Simulation summary

With r²SCAN shifted to the HSE06 gap, we obtain for Ba2PtO4 (barium platinum oxide) [I4_1/acd, #142] a calculated onset–gap separation (E_onset − E_gap) of 1.02 eV, an absorption threshold for vertical transitions at α = 10 μm⁻¹ of 2.20 eV, a coefficient of direct absorption for 589 nm light of 0.58 per μm and an ideal PCE at 0.5 μm absorber thickness (direct transitions only) of 11.2 %.